Ta3Ni4 (R-3) / r²SCAN / volume of the conventional unit cell (hexagonal axes): 574.2 Å³ / number of atoms in the cell: 42